DFT results

Formula & Symmetry & Theory & Result \\
\hline
MoPd2Ag & P4/mmm & DFT (r2SCAN) & width of the hyperbolic frequency range 0.00 eV; absorptive part ε$_{2}$ of the interband dielectric function averaged from 800 to 2500 nm 44 \\
Sc8P3Te4Se & R-3m & DFT (r2SCAN) & enthalpy of formation -1.6 eV atom⁻¹ \\